First-principles data

Tm2PmCs3Te6 (C2/m) / r²SCAN+rVV10 / electron mass (along b): 0.41 m_e / electron mass (along a): 0.41 m_e / electron mass (normal to the ab plane): 0.60 m_e
PtK2SeS (Imm2) / r²SCAN+rVV10 / electron mass (along a): 0.34 m_e / electron mass (along c): 0.55 m_e / electron mass (along b): 22 m_e
RbInCrCl6 (C2) / r²SCAN+U+rVV10 / electron mass (along b): 21 m_e / electron mass (at 17° from [101]): 41 m_e
CmBN2 (R-3c) / r2SCAN meta-GGA / electron mass (in the ab plane): 1.4 m_e / electron mass (along c): 1.1 m_e
AlCsP2Se3S4 (C2) / r²SCAN+rVV10 / electron mass (at 8° from [101]): 0.33 m_e / electron mass (along b): 2.8 m_e / electron mass (at 22° from [10−1]): 3.7 m_e
La6O8Se (R-3) / r2SCAN meta-GGA / electron mass (in the ab plane): 1.1 m_e / electron mass (along c): 2.1 m_e
CoGaB2O6 (R-3) / r²SCAN+U / electron mass (in the ab plane): 6.7 m_e / electron mass (along c): 6.0 m_e
InCoLiF6 (P42nm) / r²SCAN+U / electron mass (in the ab plane): 0.61 m_e / electron mass (along c): 0.58 m_e